Crystal, Space group, Case, Method, Remark, Result
orthorhombic Cs2Li3GaO4 (cesium lithium gallium oxide), "Ibam, no. 72", "neutral gallium on the lithium site (site 1 of 2), relative to the pure elements, supercell of 40 atoms", mBEEF, doubtful: it includes the strain energy of another functional's geometry, ΔE_f 4.26 eV
Heusler NbCo2Al, -, 2 GPa, PET-OMat-S (machine-learned potential), -, mean atomic volume 13.2 Å³ per atom